formula & space group & case & theory & strain energy [meV/atom] & ⟨σ∥⟩ (tension positive) [GPa] \\
\hline
cubic boron arsenide & F4̄3m & (001)-plane biaxial strain: +2.25% & PBE+D3 & 12.45 & 6.263 \\
CsO (cesium peroxide) & Immm & (001)-plane biaxial strain: +1.2% & PBEsol & 0.866 & 0.592 \\